Calculated properties

formula; symmetry; theory; net moment [μB per formula unit]
Pb2Ru2O7; Ima2; r2SCAN meta-GGA; 0.00